Calculated properties

Formula	Symmetry	Method	Remark	Result
YNiSb	F-43m	RPBE	-	volume of the conventional unit cell (Z = 4) 260.9 Å³
Sn2SO3	No. 166	DFT (r2SCAN)	-	conventional cell volume (hexagonal axes) 595.8 Å³; number of formula units Z 6
Ti3Al	P63/mmc	DFT-LDA	-	cell volume V (8 atoms) 124.8 Å³
B2 YCd	No. 221	r2SCAN+D3(BJ)	-	volume of the unit cell (Z = 1) 51.20 Å³
BiCdO2I	No. 12	r2SCAN+rVV10	-	cell volume V 418.4 Å³; number of atoms in the cell 20; volume per atom 20.92 Å³
Yb2GeSe4	No. 11	r2SCAN+rVV10	-	unit cell volume (14 atoms) 347.2 Å³; volume per atom 24.80 Å³
Y2Sc2O	No. 123	r2SCAN-L	-	unit cell volume (5 atoms) 108.6 Å³; volume per atom 21.73 Å³
CoFeBi2O8	No. 65	MACE-MPA-0 (machine-learned potential)	-	cell volume (Z = 2) 298.1 Å³; volume per atom 12.42 Å³
LiInSeS	No. 24	SevenNet-l3i5 (machine-learned potential)	-	volume of the conventional unit cell 403.8 Å³; number of formula units Z 4
zinc-blende GaAs	F-43m	LAK	-	unit cell volume 191.1 Å³; number of formula units Z 4; volume per atom 23.89 Å³
SrNi3Pd2Sb3	Cmcm	DFT (r2SCAN)	-	volume of the conventional unit cell 686.9 Å³; number of atoms in the cell 36
MgZnSSe	No. 156	PET-OMAD-S (machine-learned potential)	-	unit cell volume (4 atoms) 89.81 Å³
Cu2CdSiS3Se	No. 8	DFT (PBEsol)	-	volume of the conventional unit cell 310.5 Å³; number of atoms in the cell 16
CdHgS2	No. 160	PET-OMAD-S (machine-learned potential)	-	cell volume (hexagonal axes, 12 atoms) 300.2 Å³
SiSn	P63mc	GFN1-xTB (tight binding)	-	unit-cell volume 110.1 Å³; number of atoms in the cell 4
BaSr2S3	P-3m1	PET-OMat-S (machine-learned potential)	-	unit cell volume 178.3 Å³; number of atoms in the cell 6; volume per atom 29.72 Å³
K4Ge9O20	No. 88	DFT (r2SCAN)	-	volume of the unit cell (Z = 4) 1877 Å³
Cu2NCl	P42	SevenNet-l3i5 (machine-learned potential)	-	unit-cell volume (16 atoms) 269.3 Å³; volume per atom 16.83 Å³
Pt3AgZn2	No. 123	DFT (r2SCAN)	-	conventional cell volume 89.26 Å³; number of atoms in the cell 6
gamma-Ni31Si12	-	vdW-DF2	-	unit-cell volume (Z = 1) 510.0 Å³
LiBSe2	No. 122	PBEsol+D3(BJ)	-	unit cell volume (16 atoms) 269.6 Å³
Mg2PBr	No. 160	SevenNet-0+D3(BJ) (machine-learned potential)	-	unit cell volume (hexagonal axes, 12 atoms) 308.7 Å³
KHF2	No. 140	DFT-LDA	-	volume of the unit cell 194.1 Å³; number of atoms in the cell 16; volume per atom 12.13 Å³
Au15AgSn4	No. 123	DFT (r2SCAN)	-	volume of the unit cell 374.3 Å³; number of atoms in the cell 20; volume per atom 18.71 Å³
Y2FeMoO6	R3	r2SCAN+U	-	cell volume (hexagonal axes, Z = 3) 371.1 Å³
Ba2Sr4ZrO8	No. 139	DFT (r2SCAN)	-	unit cell volume 560.2 Å³; number of atoms in the cell 30; volume per atom 18.67 Å³
PbVO3Cl	Pnma	r2SCAN+rVV10	-	unit cell volume (24 atoms) 373.2 Å³; volume per atom 15.55 Å³
MnAu	No. 221	DFT (r2SCAN)	not the ground state	volume of the conventional unit cell 33.07 Å³; number of atoms in the cell 2
stishovite (SiO2)	-	DFT (PBEsol)	-	volume of the conventional unit cell 47.19 Å³; number of atoms in the cell 6; volume per atom 7.864 Å³
Au2Ag2Sn	C2/c	HSEsol	-	cell volume V (Z = 4) 358.4 Å³; volume per atom 17.92 Å³
HfNi4Cd	F-43m	SevenNet-l3i5 (machine-learned potential)	-	volume of the unit cell (24 atoms) 321.2 Å³
KTl2	Imma	DFT (PBE)	-	conventional cell volume (12 atoms) 439.9 Å³; volume per atom 36.66 Å³